DFT results

We ran r2SCAN meta-GGA on TiMnRu2 (space group P4/mmm) and found that its energy above hull is 31 meV/atom, its cohesive energy is 5.58 eV/atom, its states at Fermi level is 0.65 per eV per atom, its unenhanced Sommerfeld coefficient is 6.08 mJ/(mol K²) and its density is 9.03 g/cm³.
When monoclinic Ni₂PdPt₈ (space group C2/m, No. 12) is calculated with r2SCAN meta-GGA, the energy above hull is 10 meV/atom, the cohesive energy is 5.42 eV/atom, the states at Fermi level is 0.96 per eV per atom, the unenhanced Sommerfeld coefficient is 24.9 mJ/(mol K²), the density is 18.5 g/cm³ and the formation energy with spin-orbit coupling is -0.067 eV/atom.
We ran ab initio molecular dynamics (PBEsol, at a learned potential's melting point) on MgAu3Al5 (space group Imm2) (temperature: melting, phases: both) and found that its heat of fusion by ab initio dynamics is 165.6 kJ/mol, its change of volume on melting by ab initio dynamics is -2.6 %, its density of the melt at the calculated melting point, by ab initio dynamics is 7.39 g/cm³, its density of states at the Fermi level of the melt at the calculated melting point, by ab initio dynamics is 0.37 per eV and atom and its volume of the crystal at the calculated melting point, by ab initio dynamics is 19.23 Å³ per atom.
We ran r²SCAN+rVV10 on monoclinic Bi₃Ca₈Sb₃ (space group C2, No. 5) and found that its vibrational entropy (50 K) is 95 J/(mol K), its vibrational entropy (100 K) is 245 J/(mol K), its vibrational entropy (200 K) is 455 J/(mol K), its vibrational entropy (298 K) is 588 J/(mol K), its vibrational entropy (600 K) is 827 J/(mol K) and its vibrational entropy (1000 K) is 1005 J/(mol K).
When hexagonal GaHfNi (space group P6̄2c, No. 190) is calculated with r2SCAN meta-GGA, the energy above hull is 0.0 meV/atom, the cohesive energy is 5.29 eV/atom, the states at Fermi level is 0.34 per eV per atom, the unenhanced Sommerfeld coefficient is 2.40 mJ/(mol K²), the density is 11.21 g/cm³ and the formation energy with spin-orbit coupling is -0.674 eV/atom.
When tetragonal Ca₄GaZn (space group P4/mmm, No. 123) is calculated with r2SCAN meta-GGA, the energy above hull is 33 meV/atom, the cohesive energy is 2.37 eV/atom, the states at Fermi level is 0.70 per eV per atom, the unenhanced Sommerfeld coefficient is 9.90 mJ/(mol K²) and the density is 2.71 g/cm³.
When NiAl3 (space group Pmmm) is calculated with PBEsol+DMFT, the electronic heat capacity coefficient γ is 3.964 mJ/(mol K²).
When trigonal AsBr₂Th₂ (space group P3̄m1, No. 164) is calculated with r²SCAN+rVV10, the energy above hull is 0.0 meV/atom, the cohesive energy is 5.40 eV/atom, the states at Fermi level is 0.34 per eV per atom, the unenhanced Sommerfeld coefficient is 4.00 mJ/(mol K²), the density is 7.66 g/cm³ and the formation energy with spin-orbit coupling is -1.642 eV/atom.
When Ti6RhPd5 (space group Immm) is calculated with r2SCAN meta-GGA, the energy above hull is 27 meV/atom, the cohesive energy is 5.08 eV/atom, the states at Fermi level is 0.79 per eV per atom, the unenhanced Sommerfeld coefficient is 22.3 mJ/(mol K²) and the density is 8.33 g/cm³.
When TaNb (space group Cmmm) is calculated with DFT (PBEsol), the lowest optical phonon at the zone centre (negative if imaginary) is 116.8 cm⁻¹, the mean linear thermal expansion coefficient at 300 K is 6.932 10⁻⁶/K, the mean Grüneisen parameter at 300 K is 1.725, the heat capacity at constant pressure at 300 K is 50.46 J/(mol K) and the entropy at 298.15 K is 76.38 J/(mol K).
We ran r2SCAN meta-GGA on AgAuO2 (space group I4122) and found that its energy above hull is 71 meV/atom, its cohesive energy is 3.15 eV/atom, its states at Fermi level is 0.14 per eV per atom, its unenhanced Sommerfeld coefficient is 1.28 mJ/(mol K²), its density is 9.38 g/cm³ and its formation energy with spin-orbit coupling is -0.171 eV/atom.
We ran r2SCAN meta-GGA on orthorhombic MnNiP (space group Pnma, No. 62) and found that its energy above hull is 0.0 meV/atom, its cohesive energy is 4.40 eV/atom, its states at Fermi level is 0.42 per eV per atom, its unenhanced Sommerfeld coefficient is 3.00 mJ/(mol K²) and its density is 6.72 g/cm³.